Simulation summary

1L SnO contacted by Cu(110) by r²SCAN+rVV10 -> unrelaxed work of separation W_sep 1.21 J m-2, vertical separation dz at the interface 2.18 Å, contact work function 4.50 eV, vacuum level (VL) shift due to the added sheet -0.656 eV
hexagonal Cu9Mn3La2P7 (P-6), (10-10) facet, CuP-terminated, with Cu and La beneath by r²SCAN -> E_vac − EF 3.80 eV